Sc3CuSi3 (C2/m) by DFT (r2SCAN) → E_form -0.78 eV per atom
Sr2MgIn2N4 (C2/m) by DFT (r2SCAN) → D_calc 5.50 g cm⁻³, decomposition energy (negative if stable) 57 meV/atom, cohesive energy per atom 3.82 eV per atom, DOS(EF) 0.06 per eV per atom
half-Heusler DyNiSb(110) covered by cubic SiGe(110) by r2SCAN+rVV10 → work of separation per unit area 2.04 J/m^2, shortest interatomic distance across the interface 2.26 angstrom, interface dipole potential step ΔV 1.38 eV
V2ZrS5Te (P3m1) by r2SCAN+D3(BJ) → lowest Γ-point phonon frequency excluding acoustic modes (imaginary reported as negative) 21.11 cm⁻¹